crystal & symmetry & case & method & result \\
\hline
La2LuNiAl3Ge2 & Amm2 & +3% uniaxial strain along [010] & MACE-MPA-0 (machine-learned potential) & strain energy E$_s$ 2.336 meV/atom; σ$_{uniaxial}$ (tensile > 0) 1.170 GPa \\
Pb$_3$Sn$_2$S$_2$Se$_3$ & R3m & (11$\bar{2}$0) in-plane biaxial strain of -0.5% & GGA-PBEsol & strain energy E$_s$ 0.445 meV/atom; half-trace of the in-plane stress tensor (compression negative) -0.540 GPa \\
Al$_5$Ga$_3$P$_4$As$_4$ & P1 & -1.5% [100] uniaxial strain & GFN1-xTB (tight binding) & strain energy E$_s$ 1.086 meV/atom; σ$_{uniaxial}$ (tensile > 0) -1.299 GPa \\
Ba$_2$BiTaO$_6$ & R$\bar{3}$ & (10$\bar{1}$0) in-plane biaxial strain of -2% & GGA-PBEsol & strain energy E$_s$ 6.055 meV/atom; half-trace of the in-plane stress tensor (compression negative) -3.672 GPa \\
B$_2$NP & R3m & (10$\bar{1}$0) in-plane biaxial strain of +3% & GFN1-xTB (tight binding) & strain energy E$_s$ 25.93 meV/atom; half-trace of the in-plane stress tensor (compression negative) 14.80 GPa \\
C6Br4O6Ru2 & C2/m & +3.6% shear strain between [100] and [010] & r2SCAN+rVV10 & strain energy E$_s$ 0.420 meV/atom; shearing stress (τ) 0.199 GPa \\
HfCoGe & Pnma & (010) in-plane biaxial strain of +3% & PET-OMat-S (machine-learned potential) & strain energy E$_s$ 17.79 meV/atom; half-trace of the in-plane stress tensor (compression negative) 6.175 GPa \\
alpha-NbPd$_3$ & - & (001) in-plane biaxial strain of -2.4% & PET-MAD-S 1.6 (machine-learned potential) & strain energy E$_s$ 17.23 meV/atom; half-trace of the in-plane stress tensor (compression negative) -7.768 GPa \\